Simulation summary

tetragonal Ca4GeS5 (I4), holes in the valence band / HSE06 + SOC / thermopower S with 1e+18 carriers/cm³ at room temperature 627 μV K⁻¹ / thermopower S with 1e+19 carriers/cm³ at room temperature 428 μV K⁻¹ / thermopower S with 1e+20 carriers/cm³ at room temperature 233 μV K⁻¹ / thermopower S with 1e+21 carriers/cm³ at room temperature 48 μV K⁻¹
orthorhombic ammonium aluminium carbonate hydroxide (Pnma), free carriers (electrons) / HSE06 + SOC / thermopower S with 1e+18 carriers/cm³ at room temperature -435 μV K⁻¹ / thermopower S with 1e+19 carriers/cm³ at room temperature -242 μV K⁻¹ / thermopower S with 1e+20 carriers/cm³ at room temperature -88 μV K⁻¹
monoclinic Sr2LaSbO6 (P21/c), holes in the valence band / HSE06 + SOC / thermopower S with 1e+18 carriers/cm³ at room temperature 710 μV K⁻¹ / thermopower S with 1e+19 carriers/cm³ at room temperature 512 μV K⁻¹ / thermopower S with 1e+20 carriers/cm³ at room temperature 316 μV K⁻¹ / thermopower S with 1e+21 carriers/cm³ at room temperature 132 μV K⁻¹
defect chalcopyrite zinc gallium sulfide, holes in the valence band / HSE06 + SOC / thermopower S with 1e+18 carriers/cm³ at room temperature 619 μV K⁻¹ / thermopower S with 1e+19 carriers/cm³ at room temperature 422 μV K⁻¹ / thermopower S with 1e+20 carriers/cm³ at room temperature 236 μV K⁻¹ / thermopower S with 1e+21 carriers/cm³ at room temperature 92 μV K⁻¹
alpha-titanium nitride bromide, free carriers (electrons) / r2SCAN + SOC (remark: The undoped crystal's own electrons and holes change the coefficient by 10 μV/K or more up to 10¹⁸ per cm³ at 900 K, and the second set's often at heavier doping and lower temperature too. Those values hang on the gap, and on giving electrons and holes the same relaxation time. r2SCAN usually makes a gap too narrow. HSE06 gives these bands a gap of 1.61 eV) / thermopower S with 1e+18 carriers/cm³ at room temperature -477 μV K⁻¹ / thermopower S with 1e+19 carriers/cm³ at room temperature -279 μV K⁻¹ / thermopower S with 1e+20 carriers/cm³ at room temperature -91 μV K⁻¹ / thermopower S with 1e+21 carriers/cm³ at room temperature -10 μV K⁻¹
tetragonal Ba5Hf4S13 (I4/mmm), holes in the valence band / r2SCAN + SOC (remark: The undoped crystal's own electrons and holes change the coefficient by 10 μV/K or more up to 10¹⁹ per cm³ at 900 K, and the second set's often at heavier doping and lower temperature too. Those values hang on the gap, and on giving electrons and holes the same relaxation time. r2SCAN usually makes a gap too narrow. HSE06 gives these bands a gap of 1.37 eV) / thermopower S with 1e+18 carriers/cm³ at room temperature 658 μV K⁻¹ / thermopower S with 1e+19 carriers/cm³ at room temperature 461 μV K⁻¹ / thermopower S with 1e+20 carriers/cm³ at room temperature 270 μV K⁻¹ / thermopower S with 1e+21 carriers/cm³ at room temperature 88 μV K⁻¹
LiSbO3 (Pnna), electrons / r2SCAN + SOC / thermopower S with 1e+18 carriers/cm³ at room temperature -387 μV K⁻¹ / thermopower S with 1e+19 carriers/cm³ at room temperature -198 μV K⁻¹ / thermopower S with 1e+20 carriers/cm³ at room temperature -62 μV K⁻¹
monoclinic ordered Cd0.5Zn0.5Te (Cm), holes in the valence band / r2SCAN + SOC / thermopower S with 1e+18 carriers/cm³ at room temperature 410 μV K⁻¹ / thermopower S with 1e+19 carriers/cm³ at room temperature 231 μV K⁻¹ / thermopower S with 1e+20 carriers/cm³ at room temperature 112 μV K⁻¹ / thermopower S with 1e+21 carriers/cm³ at room temperature 30 μV K⁻¹
tetragonal disilver sulfate (I-42m), free carriers (electrons) / HSE06 + SOC / thermopower S with 1e+18 carriers/cm³ at room temperature -406 μV K⁻¹ / thermopower S with 1e+19 carriers/cm³ at room temperature -215 μV K⁻¹ / thermopower S with 1e+20 carriers/cm³ at room temperature -70 μV K⁻¹
tetragonal YBiO4 (I41/a), free carriers (electrons) / r2SCAN + SOC / thermopower S with 1e+18 carriers/cm³ at room temperature -373 μV K⁻¹ / thermopower S with 1e+19 carriers/cm³ at room temperature -186 μV K⁻¹ / thermopower S with 1e+20 carriers/cm³ at room temperature -58 μV K⁻¹
trigonal zinc monoxide (P3m1), free carriers (electrons) / HSE06 + SOC / thermopower S with 1e+18 carriers/cm³ at room temperature -315 μV K⁻¹ / thermopower S with 1e+19 carriers/cm³ at room temperature -137 μV K⁻¹ / thermopower S with 1e+20 carriers/cm³ at room temperature -39 μV K⁻¹
hexagonal ordered InSe0.75S0.25 (P63mc), free carriers (electrons) / HSE06 + SOC / thermopower S with 1e+18 carriers/cm³ at room temperature -255 μV K⁻¹ / thermopower S with 1e+19 carriers/cm³ at room temperature -97 μV K⁻¹ / thermopower S with 1e+20 carriers/cm³ at room temperature -22 μV K⁻¹
trigonal LaSnSbO6 (P312), free carriers (electrons) / r2SCAN + SOC / thermopower S with 1e+18 carriers/cm³ at room temperature -395 μV K⁻¹ / thermopower S with 1e+19 carriers/cm³ at room temperature -205 μV K⁻¹ / thermopower S with 1e+20 carriers/cm³ at room temperature -65 μV K⁻¹
monoclinic Ba3Si4P6 (P21/m), free carriers (electrons) / r2SCAN + SOC (remark: The undoped crystal's own electrons and holes change the coefficient by 10 μV/K or more up to 10¹⁸ per cm³ at 900 K, and the second set's often at heavier doping and lower temperature too. Those values hang on the gap, and on giving electrons and holes the same relaxation time. r2SCAN usually makes a gap too narrow. HSE06 gives these bands a gap of 1.08 eV) / thermopower S with 1e+18 carriers/cm³ at room temperature -448 μV K⁻¹ / thermopower S with 1e+19 carriers/cm³ at room temperature -254 μV K⁻¹ / thermopower S with 1e+20 carriers/cm³ at room temperature -96 μV K⁻¹ / thermopower S with 1e+21 carriers/cm³ at room temperature -23 μV K⁻¹
hexagonal AgAuAl2O4 (P-6m2), free carriers (electrons) / r2SCAN + SOC (remark: The undoped crystal's own electrons and holes change the coefficient by 10 μV/K or more up to 10¹⁸ per cm³ at 600 K and up to 10¹⁹ at 900 K, and the second set's often at heavier doping and lower temperature too. Those values hang on the gap, and on giving electrons and holes the same relaxation time. r2SCAN usually makes a gap too narrow. HSE06 gives these bands a gap of 1.36 eV) / thermopower S with 1e+18 carriers/cm³ at room temperature -454 μV K⁻¹ / thermopower S with 1e+19 carriers/cm³ at room temperature -261 μV K⁻¹ / thermopower S with 1e+20 carriers/cm³ at room temperature -99 μV K⁻¹
monoclinic Na2ZnGeO4 (Pc), holes in the valence band / HSE06 + SOC (remark: The holes are so heavy that they may hop rather than move in bands, which the calculation assumes) / thermopower S with 1e+18 carriers/cm³ at room temperature 770 μV K⁻¹ / thermopower S with 1e+19 carriers/cm³ at room temperature 572 μV K⁻¹ / thermopower S with 1e+20 carriers/cm³ at room temperature 374 μV K⁻¹ / thermopower S with 1e+21 carriers/cm³ at room temperature 187 μV K⁻¹
orthorhombic Cu3SbS3 (P212121), free carriers (electrons) / r2SCAN + SOC (remark: The undoped crystal's own electrons and holes change the coefficient by 10 μV/K or more up to 10¹⁸ per cm³ at 900 K, and the second set's often at heavier doping and lower temperature too. Those values hang on the gap, and on giving electrons and holes the same relaxation time. r2SCAN usually makes a gap too narrow. HSE06 gives these bands a gap of 1.93 eV) / thermopower S with 1e+18 carriers/cm³ at room temperature -609 μV K⁻¹ / thermopower S with 1e+19 carriers/cm³ at room temperature -411 μV K⁻¹ / thermopower S with 1e+20 carriers/cm³ at room temperature -218 μV K⁻¹ / thermopower S with 1e+21 carriers/cm³ at room temperature -64 μV K⁻¹
trigonal BaCa2MgSi2O8 (P-3m1), holes in the valence band / HSE06 + SOC / thermopower S with 1e+18 carriers/cm³ at room temperature 646 μV K⁻¹ / thermopower S with 1e+19 carriers/cm³ at room temperature 448 μV K⁻¹ / thermopower S with 1e+20 carriers/cm³ at room temperature 256 μV K⁻¹ / thermopower S with 1e+21 carriers/cm³ at room temperature 118 μV K⁻¹
monoclinic barium bismuth oxide (C2/m), free carriers (electrons) / r2SCAN + SOC (remark: The undoped crystal's own electrons and holes change the coefficient by 10 μV/K or more up to 10¹⁸ per cm³ at 300 K, up to 10¹⁹ at 600 K and up to 10²⁰ at 900 K, and the second set's often at heavier doping and lower temperature too. Those values hang on the gap, and on giving electrons and holes the same relaxation time. r2SCAN usually makes a gap too narrow. HSE06 gives these bands a gap of 0.59 eV) / thermopower S with 1e+18 carriers/cm³ at room temperature -320 μV K⁻¹ / thermopower S with 1e+19 carriers/cm³ at room temperature -191 μV K⁻¹ / thermopower S with 1e+20 carriers/cm³ at room temperature -71 μV K⁻¹
Sr3WO6 (C2/m), electrons / r2SCAN + SOC / thermopower S with 1e+18 carriers/cm³ at room temperature -534 μV K⁻¹ / thermopower S with 1e+19 carriers/cm³ at room temperature -338 μV K⁻¹ / thermopower S with 1e+20 carriers/cm³ at room temperature -166 μV K⁻¹ / thermopower S with 1e+21 carriers/cm³ at room temperature -84 μV K⁻¹
MgBeTe2 (Pmn21), holes / HSE06 + SOC / thermopower S with 1e+18 carriers/cm³ at room temperature 413 μV K⁻¹ / thermopower S with 1e+19 carriers/cm³ at room temperature 226 μV K⁻¹ / thermopower S with 1e+20 carriers/cm³ at room temperature 95 μV K⁻¹ / thermopower S with 1e+21 carriers/cm³ at room temperature 31 μV K⁻¹
orthorhombic potassium monophosphide (P212121), free carriers (electrons) / r2SCAN + SOC / thermopower S with 1e+18 carriers/cm³ at room temperature -478 μV K⁻¹ / thermopower S with 1e+19 carriers/cm³ at room temperature -283 μV K⁻¹ / thermopower S with 1e+20 carriers/cm³ at room temperature -112 μV K⁻¹ / thermopower S with 1e+21 carriers/cm³ at room temperature -33 μV K⁻¹
orthorhombic Ba3Sc(CO3)F7 (Cmcm), free carriers (electrons) / r2SCAN + SOC (remark: The electrons are so heavy that they may hop rather than move in bands, which the calculation assumes) / thermopower S with 1e+18 carriers/cm³ at room temperature -791 μV K⁻¹ / thermopower S with 1e+19 carriers/cm³ at room temperature -592 μV K⁻¹ / thermopower S with 1e+20 carriers/cm³ at room temperature -394 μV K⁻¹ / thermopower S with 1e+21 carriers/cm³ at room temperature -194 μV K⁻¹
monoclinic La2CuS4 (P21/c), holes in the valence band / r2SCAN + SOC / thermopower S with 1e+18 carriers/cm³ at room temperature 589 μV K⁻¹ / thermopower S with 1e+19 carriers/cm³ at room temperature 391 μV K⁻¹ / thermopower S with 1e+20 carriers/cm³ at room temperature 196 μV K⁻¹